With DFT-HSE06, we obtain for SrMgPd2Zn (space group I-4m2) a computed band gap of 0.00 eV.
With DFT-r2SCAN, we obtain for SrGeO2S (space group Cmcm) a bulk over shear modulus of 2.17, a longitudinal sound speed of 4.97 km/s, a transverse sound speed of 2.66 km/s, a mean sound speed of 2.97 km/s, a Debye temperature of 338 K and a minimum lattice thermal conductivity of 0.84 W/(m K).
With HSE06 + spin-orbit coupling, we obtain for electron transport in SrBi2Ta2O9 (space group Cmc21) a Seebeck coefficient at 900 K (doping 1e+18 per cm³) of -679 μV/K, a Seebeck coefficient at 900 K (doping 1e+19 per cm³) of -481 μV/K, a Seebeck coefficient at 900 K (doping 1e+20 per cm³) of -287 μV/K and a Seebeck coefficient at 900 K (doping 1e+21 per cm³) of -118 μV/K.
With DFT-r2SCAN, we obtain for Ba3CoC4 (space group C2/m) a states at the Fermi level of 0.34 per eV per atom.
Calculations on ilmenite-type LiNbO3 with GW (G0W0@r2SCAN) yield a computed band gap of 6.03 eV. In the lab, LiNbO3 (trigonal, R3c) shows a band gap of 4.2 eV (single crystal).
With r2SCAN+rVV10, we obtain for MoSeS (space group P-3m1) a field gradient Vzz (Mo) of -7.20 ×10²¹ V/m², a field gradient's asymmetry (Mo) of 0.00, a quadrupole coupling size (Mo) of 3.83 MHz, a highest NQR line (Mo) of 1.15 MHz, a field gradient Vzz (Se) of -10.6 ×10²¹ V/m² and a field gradient's asymmetry (Se) of 0.00.
With DFT-r2SCAN, we obtain for Nb3AuSn (space group P21/m) a unscreened plasma energy of free electrons of 2.56 eV, a least unscreened plasma energy over polarisations of 2.21 eV, a lowest plasmon of 16.22 eV, a sunlight absorbed by an opaque piece of 41 %, a daylight through a 10 nm film of 18 % and a width of hyperbolic range of 0.00 eV.
Calculations on MnNiZn (space group Imm2) with DFT-r2SCAN yield a quadrupole coupling size (Ni) of 10.5 MHz, a highest NQR line (Ni) of 5.78 MHz, a field gradient Vzz (Zn) of -2.12 ×10²¹ V/m², a field gradient's asymmetry (Zn) of 0.39, a quadrupole coupling size (Zn) of 6.26 MHz and a highest NQR line (Zn) of 1.83 MHz.
Calculations on Sr2TaVO6 (space group I4/m) with r2SCAN+U yield an electron mass (in the ab plane) of 0.49 m_e.
Calculations on CaNi4SbAs2 (space group P4/mmm) with DFT-r2SCAN yield a mean Bader basin volume (Ca) of 13.1 Å³, a mean Bader basin volume (Ni) of 13.8 Å³, a mean Bader basin volume (Sb) of 20.0 Å³ and a mean Bader basin volume (As) of 20.6 Å³.
Calculations on a Mg4RhCu(110) slab (space group I422) (terminated by Mg over RhCu and, on the other side, terminated by 2 Mg over Mg) with DFT-r2SCAN yield a mean surface energy of 1.18 J/m² and a mean tensile surface stress averaged over directions of 0.3 N/m.
With DFT-r2SCAN, we obtain for Zr2CuB2 (space group Cmmm) a reflectance (450 nm) of 41 %, a reflectance (550 nm) of 39 %, a reflectance (633 nm) of 43 % and a reflectance (650 nm) of 43 %.
With PBE0, we obtain for a vacancy–N defect pair (V_Y–N_O) in bixbyite Y2O3 a binding energy (positive if they attract) (N_O(+4) + v_Y(0) → N_O–v_Y(+4)) of 4.73 eV, a binding energy (positive if they attract) (N_O(+2) + v_Y(0) → N_O–v_Y(+2)) of 5.57 eV, a binding energy (positive if they attract) (N_O(+2) + v_Y(-1) → N_O–v_Y(+1)) of 5.41 eV, a binding energy (positive if they attract) (N_O(0) + v_Y(0) → N_O–v_Y(0)) of 4.47 eV and a binding energy (positive if they attract) (N_O(0) + v_Y(-3) → N_O–v_Y(-3)) of 0.09 eV.
With r2SCAN+rVV10, we obtain for Ta2N (10-10)/CuCl (110) a shortest distance across of 2.10 Å and an interface dipole of -0.14 eV.
With DFT-r2SCAN, we obtain for CuFeBr2I2 (space group P1) a largest spin moment on one atom of 3.727 μB.
With DFT-r2SCAN, we obtain for Ti2V2Mn3Co (space group R-3m) a mean energy of a set of vacancies of 1.96 eV.